{"formula": "KHo(CO3)2", "sg": "C2/c", "case": "neutral C vacancy, C-rich", "xc": "DFT (r2SCAN)", "defect formation enthalpy ΔH_f [eV]": 6.7}
{"formula": "Zr4RuAlC2", "sg": "P-6m2", "xc": "MS1", "cell volume per atom [Å³/atom]": 16}
{"formula": "CaLaInGa", "sg": "F-43m", "xc": "DFT (r2SCAN)", "free-carrier plasma energy without interband screening [eV]": 4.79, "position of the lowest plasmon resonance [eV]": 10.64, "Q_LSP (−ε′/ε″) at 633 nm": 0.07, "solar absorptance α_s (opaque) [%]": 38, "T_lum (film thickness 10 nm) [%]": 17, "mean imaginary dielectric constant ε₂ due to interband transitions at wavelengths of 800 to 2500 nm": 19}
{"formula": "ZrVRu2", "sg": "Fm-3m", "xc": "DFT (r2SCAN)", "calculated energy band gap [eV]": 0.0}